Simulation summary

With r2SCAN, we obtain for V2CAs MAX phase a unit-cell volume (8 atoms) of 94.16 Å³.